First-principles data

LiN$_2$Ta (space group R$\bar{3}$m)
functional: r2SCAN+rVV10
total spin moment: 0.00 μB/formula unit

CdNi$_2$O$_3$ (space group P$\bar{3}$m1)
functional: r2SCAN+U
total spin moment: 0.00 μB/formula unit

AlBe$_4$Co$_5$ (space group P4/mmm)
functional: r2SCAN
total spin moment: 0.00 μB/formula unit

GaSr (space group R$\bar{3}$m)
functional: r2SCAN+rVV10
total spin moment: 0.00 μB/formula unit

CsHf2V3O12 (space group R-3c)
functional: r2SCAN+U
total spin moment: 0.00 μB/formula unit

orthorhombic FeLaO$_3$ (space group Pnma)
functional: PBE+U
total spin moment: 0.00 μB/formula unit

PtTi$_4$Zn$_3$ (space group Pmma)
functional: r2SCAN
total spin moment: 0.00 μB/formula unit

Mo$_2$N$_4$Zn$_3$ (space group P3m1)
functional: r2SCAN
total spin moment: 0.00 μB/formula unit

BiK$_3$Se$_4$ (space group Pnma)
functional: r2SCAN
total spin moment: 0.00 μB/formula unit

Ga$_2$Pt$_5$Y (space group I4/mmm)
functional: r2SCAN
total spin moment: 0.00 μB/formula unit

brucite-type CoH$_2$O$_2$
functional: HSE06
remark: other calculations of this phase find no net moment
total spin moment: 3.0 μB/formula unit

Rb2V4O9 (space group P42/m)
functional: r2SCAN
remark: other calculations of this phase find no net moment
total spin moment: 4.00 μB/formula unit